{"formula": "CoMnF6", "sg": "P-1", "xc": "r2SCAN+U", "ΔHf [eV/atom]": -2.5}
{"formula": "SnBa2", "sg": "Pnma", "xc": "r2SCAN", "ΔHf [eV/atom]": -0.8}
{"formula": "CrCoLa2O6", "sg": "P21/c", "xc": "PBE", "ΔHf [eV/atom]": -2.5}
{"formula": "TiHf7Ba8O24", "sg": "C2/m", "xc": "r2SCAN", "ΔHf [eV/atom]": -3.6}
{"formula": "GaNi3Hf3", "sg": "Cmcm", "xc": "r2SCAN+rVV10", "ΔHf [eV/atom]": -0.5}
{"formula": "TaOAt2", "sg": "C2/m", "xc": "HSE06+D3", "ΔHf [eV/atom]": -1.2}
{"formula": "Sc2Te4O11", "sg": "C2/c", "xc": "r2SCAN", "ΔHf [eV/atom]": -1.9}
{"formula": "Sn2PtOsTa2", "sg": "P-4m2", "case": "ISPIN = 1", "xc": "r2SCAN", "ΔHf [eV/atom]": -0.4}
{"formula": "Pb2Pd2Ba", "sg": "C2/m", "xc": "r2SCAN", "ΔHf [eV/atom]": -0.6}
{"formula": "Zr2Cs3Cl9", "sg": "C2/m", "case": "ISPIN = 1", "xc": "r2SCAN+rVV10", "ΔHf [eV/atom]": -2.3}
{"formula": "NbZr3N4", "sg": "Cmmm", "xc": "PET-OMat-S (machine-learned potential)", "ΔHf [eV/atom]": -1.6}
{"formula": "cubic RbPbBr3", "sg": "Pm-3m", "xc": "HSEsol", "ΔHf [eV/atom]": -1.3}
{"formula": "AuHgTlTe2", "sg": "Pnma", "xc": "r2SCAN+rVV10", "ΔHf [eV/atom]": -0.1}
{"formula": "InGaAlSb3", "sg": "Imm2", "xc": "PBE", "ΔHf [eV/atom]": -0.1}
{"formula": "NaGaI3Br", "sg": "P21/c", "xc": "r2SCAN+rVV10", "ΔHf [eV/atom]": -1.0}
{"formula": "MoW2Cs6O12", "sg": "Fddd", "xc": "r2SCAN", "ΔHf [eV/atom]": -2.3}
{"formula": "In3Lu", "sg": "Pm-3m", "xc": "LDA", "ΔHf [eV/atom]": -0.4}
{"formula": "RhP3 (rhodium triphosphide)", "sg": "R-3c", "xc": "r2SCAN", "ΔHf [eV/atom]": 0.0}
{"formula": "NiAs-type VP", "sg": "P63/mmc", "xc": "PET-MAD-S 1.6 (machine-learned potential)", "ΔHf [eV/atom]": -0.9, "expt.": "formation enthalpy -255.2 kJ/mol (298 K, relative to red phosphorus)"}
{"formula": "Eu3AsCl3", "sg": "Pm-3m", "xc": "r2SCAN+rVV10", "ΔHf [eV/atom]": -2.3}
{"formula": "KCs2AsO4", "sg": "Imm2", "xc": "r2SCAN", "ΔHf [eV/atom]": -1.8}
{"formula": "CrBa2O4", "sg": "Pnma", "xc": "r2SCAN", "ΔHf [eV/atom]": -2.8}
{"formula": "Sc2InGaN4", "sg": "I4/mmm", "xc": "PBEsol", "ΔHf [eV/atom]": -1.2}
{"formula": "SbF3", "sg": "C2/c", "xc": "HSE06+D3", "ΔHf [eV/atom]": -2.3, "expt.": "SbF3 (Ama2): formation enthalpy -915.9 kJ/mol, or -2.373 eV/atom (298 K)"}
{"formula": "BaTeO4 (barium tellurate)", "sg": "I41/a", "xc": "PBEsol", "ΔHf [eV/atom]": -1.8}
{"formula": "Mo2W2SeSTe6", "sg": "Pm", "xc": "rev-vdW-DF2", "ΔHf [eV/atom]": -0.3}
{"formula": "Cu4FeS5", "sg": "Cmc21", "xc": "PBE", "ΔHf [eV/atom]": -0.3}
{"formula": "ZrAlCN", "sg": "R3m", "xc": "revTPSS", "remark": "doubtful: it includes the strain energy of another functional's geometry", "ΔHf [eV/atom]": -0.9}
{"formula": "Zn2YNaSe4", "sg": "R-3m", "xc": "r2SCAN+rVV10", "ΔHf [eV/atom]": -1.3}
{"formula": "PtK2Sb2", "sg": "Cmcm", "xc": "r2SCAN+rVV10", "ΔHf [eV/atom]": -0.4}
{"formula": "H3OCl", "sg": "R3m", "xc": "r2SCAN+rVV10", "ΔHf [eV/atom]": -1.0}
{"formula": "δ-potassium hexafluoroaluminate", "xc": "r2SCAN", "ΔHf [eV/atom]": -3.4, "expt.": "K3AlF6 (tetragonal, I41/a): formation enthalpy -3326.3 kJ/mol, or -3.4475 eV/atom (298 K)"}